- ordered Ga0.5Al0.5As0.25Sb0.75 [Cm, #8]: PET-OMat-S (machine-learned potential) θD from the mean sound velocity 277.3 K
- Fe3V [Pm-3m, #221]: DFT (PBEsol) (remark: doubtful) θD from the mean sound velocity 536.8 K
- ordered Ba0.5Ca0.5HgGe [P-3m1, #164], superlattice with a 1 + 1 repeat: PET-MAD-S 1.6 (machine-learned potential) θD from the mean sound velocity 217.2 K
- Bi2Co2ScTa [Pmn21, #31]: DFT (PBEsol) θD from the mean sound velocity 308.6 K
- Ir3Ta [R-3m, #166]: MACE-MPA-0 (machine-learned potential) θD from the mean sound velocity 407.4 K